Computed values

At the optB88-vdW level, Na3MoO4Cl (P4/nmm) shows a cell volume (Z = 2) of 297.9 Å³. According to r²SCAN, Ga$_{16}$Y$_{7}$Sb (Amm2, orthorhombic) has a cell volume of 1014 Å³ and a number of formula units Z of 2. At the PET-MAD-S 1.6+D3(BJ) (machine-learned potential) level, Sb$_{2}$S$_{2}$Se (R-3m, rhombohedral) shows a cell volume (hexagonal axes, Z = 3) of 375.8 Å³. According to MACE-MPA-0 (machine-learned potential), Nb$_{4}$C$_{3}$N (Pm-3m, cubic) has a cell volume of 90.00 Å³ and a number of atoms in the cell of 8. At the PET-MAD-S 1.6 (machine-learned potential) level, GaTi$_{2}$Hf (Pmmm, orthorhombic) shows a cell volume of 70.95 Å³, a number of formula units Z of 1 and a volume per atom of 17.74 Å³. According to vdW-DF-cx, AgCaAs$_{2}$ (P4/nmm, tetragonal) has a cell volume (8 atoms) of 164.7 Å³. According to PBE+D3(BJ), SnCdS$_{2}$ (R3m, rhombohedral) has a cell volume (hexagonal axes, Z = 3) of 322.4 Å³. According to HSE06+D3(BJ), YAt$_{3}$ (Cmcm, orthorhombic) has a cell volume (Z = 4) of 586.7 Å³. At the r²SCAN level, palladium monosilicide (P4/nmm, tetragonal) shows a cell volume (Z = 2) of 56.80 Å³. According to r²SCAN+rVV10, RuCoBaP$_{2}$ (I-4m2, tetragonal) has a cell volume (Z = 2) of 186.0 Å³ and a volume per atom of 18.60 Å³. At the HSE level, delafossite AgLuO$_{2}$ shows a cell volume (hexagonal axes, Z = 3) of 191.4 Å³ and a volume per atom of 15.95 Å³. According to LDA, ε-gallium(II) telluride has a cell volume of 229.4 Å³ and a number of formula units Z of 4. At the GGA-PBEsol level, BaCa2Ti3O9 (Cmmm) shows a cell volume of 354.2 Å³ and a number of formula units Z of 2. At the r²SCAN level, AuZn$_{16}$Tl$_{15}$Li$_{16}$S$_{32}$ (P1, triclinic) shows a cell volume (Z = 1) of 1684 Å³ and a volume per atom of 21.05 Å³. According to MACE-MPA-0+D3(BJ) (machine-learned potential), CaRb$_{2}$H$_{4}$ (I4/mmm, tetragonal) has a cell volume of 285.2 Å³ and a number of atoms in the cell of 14. At the GGA-PBEsol level, ditantalum nitride (I4$_{1}$/amd, tetragonal) shows a cell volume (12 atoms) of 155.8 Å³.